DFT results

r²SCAN+rVV10 predicts that hexagonal Ba4Ta2O9(0001) with a face-centered cubic aluminum(111) overlayer has a shortest distance across the interface of 3.55 Å and an interface dipole Δ of 0.631 eV.